Simulation summary

Q: What does rSCAN give for a neutral Al vacancy (site 1 of 2) in Ga2AlP3 in P3m1 (36-atom cell, from the pure elements) (remark: doubtful: it includes the strain energy of another functional's geometry)?
A: The formation energy is 5.54 eV.